Calculations on Rh2Si2Se [P-1] with r2SCAN+rVV10 yield a magnetic moment of 0.00 μB/formula unit.
With vdW-DF-cx, we obtain for YMnRuSi2 [I-4m2] a magnetic moment of 2.67 μB/formula unit.
With r2SCAN meta-GGA, we obtain for Co2Ni3Ag [P4/mmm] (remark: another spin order may be lower) a magnetic moment of 5.98 μB/formula unit.
Calculations on TlCa2I5 [Cc] with DFT (PBE) yield a magnetic moment of 0.00 μB/formula unit.
With DFT-LDA, we obtain for V2MnPd9 [P4/mmm] (remark: other calculations of this phase find no net moment) a magnetic moment of 5.60 μB/formula unit.
Calculations on Cr3BC [Pnma] with r2SCAN meta-GGA yield a magnetic moment of 0.00 μB/formula unit.
Calculations on Al3RhO6 [R-3] with r2SCAN meta-GGA yield a magnetic moment of 0.00 μB/formula unit.
Calculations on Rb3Mg2Cl4F7 [I4/mmm] with r2SCAN+rVV10 yield a magnetic moment of 0.00 μB/formula unit.
Calculations on tetragonal triuranium silicide with HSE06 hybrid DFT (remark: in its own antiferromagnetic order) yield a magnetic moment of 0.00 μB/formula unit.
Calculations on Cu6P2S [Immm] with r2SCAN meta-GGA yield a magnetic moment of 0.00 μB/formula unit.
Calculations on TiGe3O8 [P21/c] with r2SCAN meta-GGA yield a magnetic moment of 0.00 μB/formula unit.
With r2SCAN meta-GGA, we obtain for SiBS3 [P-3] a magnetic moment of 0.00 μB/formula unit.
Calculations on LiCoVF7 [P-1] with r2SCAN+U yield a magnetic moment of 0.00 μB/formula unit.
Calculations on InGaV2O6 [C2/m] with r2SCAN+U yield a magnetic moment of 0.00 μB/formula unit.
With DFT (PBEsol), we obtain for MnWN2 [P63/mmc] (remark: other calculations of this phase find no net moment) a magnetic moment of 2.49 μB/formula unit.
Calculations on MgIr2Pt [Imm2] with r2SCAN meta-GGA yield a magnetic moment of 0.00 μB/formula unit.
Calculations on Ta2ReTc [Fm-3m] with r2SCAN meta-GGA yield a magnetic moment of 0.00 μB/formula unit.
With r2SCAN meta-GGA, we obtain for V2Os7C [R3m] a magnetic moment of 0.00 μB/formula unit.
Calculations on Y3Mn3Ga2B [P-62m] with r2SCAN meta-GGA yield a magnetic moment of 0.00 μB/formula unit.
Calculations on Y4V3GaO12 [P-1] with r2SCAN meta-GGA (remark: another spin order may be lower) yield a magnetic moment of 6.0 μB/formula unit.
With r2SCAN+rVV10, we obtain for FeC6O2N6H8 [C2/m] a magnetic moment of 0.00 μB/formula unit.
Calculations on K3Ce2ScS6 [C2/m] with r2SCAN+rVV10 yield a magnetic moment of 2.00 μB/formula unit.
Calculations on Fe2MnPd [Fm-3m] with DFT (PBEsol) yield a magnetic moment of 8.04 μB/formula unit.
Calculations on AgPbF8 [P-1] with r2SCAN meta-GGA yield a magnetic moment of 0.00 μB/formula unit.